CuMn$_5$S$_8$ (copper manganese sulfide) [F$\bar{4}$3m] / r2SCAN + spin-orbit coupling / m$_{orb}$(Cu) for M ∥ a 0.020 Bohr magnetons
LaCoC (lanthanum cobalt carbide) [P2$_1$/c] / r2SCAN / La 5d projected DOS at the Fermi level (states/eV per La atom) 0.19 / La 4f projected DOS at the Fermi level (states/eV per La atom) 0.030 / Co 3d projected DOS at the Fermi level (states/eV per Co atom) 0.26 / C 2p projected DOS at the Fermi level (states/eV per C atom) 0.067